Calculated properties

Calculations on Sc3HfCu2 in P4/mmm with DFT (r2SCAN) yield a field gradient Vzz (Cu) of -0.43 ×10²¹ V/m², a field gradient's asymmetry (Cu) of 0.00, a quadrupole coupling size (Cu) of 2.29 MHz and a highest NQR line (Cu) of 1.15 MHz.
Calculations on Rb2ThAs2O8 in P21/c with DFT (r2SCAN) yield a field gradient Vzz (Th) of -23.2 ×10²¹ V/m², a field gradient's asymmetry (Th) of 0.99, a quadrupole coupling size (Th) of 1747 MHz and a highest NQR line (Th) of 463 MHz.
Calculations on Zn2Ni5GeB2 in P4/mbm with DFT (r2SCAN) yield a field gradient Vzz (Zn) of 2.50 ×10²¹ V/m², a field gradient's asymmetry (Zn) of 0.13, a quadrupole coupling size (Zn) of 7.38 MHz, a highest NQR line (Zn) of 2.21 MHz, a field gradient Vzz (Ge) of 6.28 ×10²¹ V/m² and a field gradient's asymmetry (Ge) of 0.00.
With DFT (r2SCAN), we obtain for SrSiF6 in R-3m a field gradient Vzz (F) of 11.7 ×10²¹ V/m² and a field gradient's asymmetry (F) of 0.39.
Calculations on Ni2SiP in Pbca with DFT (r2SCAN) yield a field gradient Vzz (Si) of 2.19 ×10²¹ V/m², a field gradient's asymmetry (Si) of 0.83, a field gradient Vzz (P) of 5.45 ×10²¹ V/m² and a field gradient's asymmetry (P) of 0.78.
Calculations on Pd2As in Amm2 with DFT (r2SCAN) yield a field gradient Vzz (As) of 10.4 ×10²¹ V/m², a field gradient's asymmetry (As) of 0.03, a quadrupole coupling size (As) of 78.0 MHz and a highest NQR line (As) of 39.0 MHz.
Calculations on Cd23Th6 in Fm-3m with DFT (r2SCAN) yield a field gradient Vzz (Th) of 24.4 ×10²¹ V/m², a field gradient's asymmetry (Th) of 0.00, a quadrupole coupling size (Th) of 1834 MHz and a highest NQR line (Th) of 550 MHz.
With DFT (r2SCAN), we obtain for Sc12C5S in C2/m a field gradient Vzz (S) of 1.54 ×10²¹ V/m², a field gradient's asymmetry (S) of 0.00, a quadrupole coupling size (S) of 2.58 MHz and a highest NQR line (S) of 1.29 MHz.
With DFT (r2SCAN), we obtain for Sr2AmTaO6 in P21/c a field gradient Vzz (Sr) of -5.26 ×10²¹ V/m², a field gradient's asymmetry (Sr) of 0.20, a quadrupole coupling size (Sr) of 38.8 MHz, a highest NQR line (Sr) of 6.44 MHz, a field gradient Vzz (Ta) of 4.29 ×10²¹ V/m² and a field gradient's asymmetry (Ta) of 0.69.
Calculations on Pt2Rh2La5 in Cmce with DFT (r2SCAN) yield a field gradient Vzz (Rh) of -7.44 ×10²¹ V/m² and a field gradient's asymmetry (Rh) of 0.14.
Calculations on Cu4EuP3 in P4/mmm with DFT (r2SCAN) yield a field gradient Vzz (Eu) of 0.84 ×10²¹ V/m², a field gradient's asymmetry (Eu) of 0.00, a quadrupole coupling size (Eu) of 18.3 MHz, a highest NQR line (Eu) of 5.49 MHz, a field gradient Vzz (Cu) of 1.17 ×10²¹ V/m² and a field gradient's asymmetry (Cu) of 0.52.
Calculations on Zn5CuLa2 in Cmcm with DFT (r2SCAN) yield a field gradient Vzz (Cu) of 6.54 ×10²¹ V/m², a field gradient's asymmetry (Cu) of 0.27, a quadrupole coupling size (Cu) of 34.8 MHz and a highest NQR line (Cu) of 17.6 MHz.
Calculations on K3NaO5N2 in Immm with DFT (r2SCAN) yield a field gradient Vzz (Na) of -5.36 ×10²¹ V/m², a field gradient's asymmetry (Na) of 0.07, a quadrupole coupling size (Na) of 13.5 MHz, a highest NQR line (Na) of 6.75 MHz, a field gradient Vzz (N) of -11.7 ×10²¹ V/m² and a field gradient's asymmetry (N) of 0.33.
Calculations on Al2RaSi2O8 in P-3 with DFT (r2SCAN) yield a field gradient Vzz (Ra) of 11.6 ×10²¹ V/m², a field gradient's asymmetry (Ra) of 0.00, a field gradient Vzz (Al) of -0.80 ×10²¹ V/m², a field gradient's asymmetry (Al) of 0.00, a quadrupole coupling size (Al) of 2.84 MHz and a highest NQR line (Al) of 0.853 MHz.
With DFT (r2SCAN), we obtain for VRh3S4 in P-43m a field gradient Vzz (Rh) of -2.44 ×10²¹ V/m², a field gradient's asymmetry (Rh) of 0.00, a field gradient Vzz (V) of 0.00 ×10²¹ V/m², a field gradient Vzz (S) of -10.9 ×10²¹ V/m², a field gradient's asymmetry (S) of 0.00 and a quadrupole coupling size (S) of 18.3 MHz.
Calculations on In3Au2La2 in C2/m with DFT (r2SCAN) yield a field gradient Vzz (La) of 4.89 ×10²¹ V/m², a field gradient's asymmetry (La) of 0.47, a quadrupole coupling size (La) of 24.4 MHz and a highest NQR line (La) of 5.10 MHz.